Calculated properties

Q: What does r2SCAN give for InAgPtSc (#216)?
A: The volume of the unit cell (Z = 4) is 291.1 Å³.

Task: estimate the SevenNet-l3i5 (machine-learned potential) result for Al2NiLu (#63).
Answer: volume of the unit cell (16 atoms) 273.3 Å³ and volume per atom 17.08 Å³

Q: What does PBEsol give for Ag2SrGeS3Se (#3)?
A: The volume of the unit cell (Z = 2) is 360.3 Å³ and the volume per atom is 22.52 Å³.

Q: What does r2SCAN give for CaN2 (calcium diazenide) (#139)?
A: The volume of the unit cell (6 atoms) is 76.42 Å³.

Q: What does r2SCAN give for chalcopyrite SnCdSb2?
A: The volume of the unit cell (16 atoms) is 557.0 Å³ and the volume per atom is 34.81 Å³.

Task: estimate the SevenNet-0 (machine-learned potential) result for Zn4Hg3MgS8 (#6).
Answer: volume of the unit cell 368.4 Å³ and number of atoms in the cell 16

Task: estimate the r2SCAN result for LaYO3 (lanthanum yttrium oxide) (#8).
Answer: volume of the unit cell (Z = 6) 461.4 Å³

Q: What does r2SCAN give for Rb3NCl6 (Immm)?
A: The volume of the unit cell (Z = 4) is 1332 Å³.

Task: estimate the r2SCAN result for SrTiB2O6 (#163).
Answer: volume of the unit cell (Z = 2) 226.4 Å³

Task: estimate the PET-OMat-S (machine-learned potential) result for Li2BaSe2 (#139).
Answer: volume of the unit cell 234.6 Å³ and number of formula units Z 2

Q: What does LDA give for In3AlO6 (#148)?
A: The volume of the unit cell (hexagonal axes) is 684.6 Å³, the number of atoms in the cell is 60 and the volume per atom is 11.41 Å³.

Task: estimate the r2SCAN+U result for LuFe2HfO6 (P1).
Answer: volume of the unit cell (10 atoms) 117.5 Å³

Q: What does r2SCAN+rVV10 give for Ta7OsNi12Te12 (#10)?
A: The volume of the unit cell is 1250 Å³ and the number of formula units Z is 2.

Task: estimate the PBE result for BiCd3PAs2 (#187).
Answer: volume of the unit cell 219.5 Å³ and number of atoms in the cell 7

Task: estimate the r2SCAN+U result for Pb2HfO4 (R-3m).
Answer: volume of the unit cell (hexagonal axes) 354.3 Å³ and number of atoms in the cell 21

Task: estimate the PBEsol result for IrK4S4 (#12) (remark: not the ground state).
Answer: volume of the unit cell (Z = 2) 504.4 Å³

Task: estimate the N12 result for Mg4SSe2Te (#5).
Answer: volume of the unit cell (16 atoms) 420.4 Å³ and volume per atom 26.28 Å³

Task: estimate the r2SCAN+rVV10 result for CuZn2GaSe4 (P2221).
Answer: volume of the unit cell (Z = 2) 351.4 Å³ and volume per atom 21.96 Å³

Q: What does r2SCANh give for Ga7MnHgAg7O8S8 (#1)?
A: The volume of the unit cell (Z = 1) is 610.6 Å³.

Q: What does PBE give for NbTaC2 (#187)?
A: The volume of the unit cell (8 atoms) is 93.02 Å³.

Task: estimate the PET-OMat-S (machine-learned potential) result for Sn2AuPdNi2 (#129).
Answer: volume of the unit cell (Z = 2) 205.8 Å³

Task: estimate the PBEsol result for Ti2TaN3 (Immm).
Answer: volume of the unit cell (Z = 2) 116.8 Å³

Task: estimate the r2SCAN result for LiB3 (#131).
Answer: volume of the unit cell 151.0 Å³ and number of formula units Z 4

Q: What does PBEsol give for ZrGeO4 (zirconium germanate) (#88)?
A: The volume of the unit cell (24 atoms) is 249.6 Å³.

Task: estimate the PBEsol result for ZnPb2S2Se (#164).
Answer: volume of the unit cell (6 atoms) 137.4 Å³

Task: estimate the r2SCAN result for IrSbTe (#198).
Answer: volume of the unit cell 268.1 Å³ and number of formula units Z 4

Q: What does PET-OMat-S (machine-learned potential) give for MnFePdNi (Pmm2)?
A: The volume of the unit cell is 52.30 Å³ and the number of formula units Z is 1.

Q: What does PBEsol give for orthorhombic lanthanum titanium trioxide?
A: The volume of the unit cell is 241.1 Å³ and the number of formula units Z is 4.

Task: estimate the r2SCAN result for Y2VAsO8 (I-4m2).
Answer: volume of the unit cell (Z = 2) 318.0 Å³

Q: What does r2SCAN+U give for MnAs2O4 (#135)?
A: The volume of the unit cell is 425.0 Å³ and the number of formula units Z is 4.

Task: estimate the r2SCAN result for TiTeBr (#6).
Answer: volume of the unit cell (6 atoms) 171.7 Å³ and volume per atom 28.61 Å³

Q: What does MEAM (force field) give for Ag4Cu (I4/m)?
A: The volume of the unit cell is 157.5 Å³, the number of formula units Z is 2 and the volume per atom is 15.75 Å³.